Crystal; Space group; Case; Theory; Isotropically averaged linear thermal expansion coefficient (TEC) at 300 K [×10⁻⁶ K⁻¹]; Macroscopic Grüneisen parameter at 300 K; Heat capacity Cp at 300 K [J/(mol K)]; Entropy (298.15 K) [J/(mol K)]; experimental value
Y3LuPt4Sb4; P-43m; -; DFT (PBEsol); 9.377; 1.815; 293.2; 466.1; -
rock-salt ScN; Fm-3m; at 6 GPa; PET-OMAD-S (machine-learned potential); 7.341; 1.736; 36.96; 27.86; "ScN (Fm-3m) at ambient pressure: heat capacity = 37.1 J/(mol K) (298.15 K), standard entropy = 29.7 J/(mol K) (298.15 K); ScN (face-centred cubic, Fm-3m) at ambient pressure: linear thermal expansion coefficient = 8.4 10⁻⁶/K (293 to 1343 K)"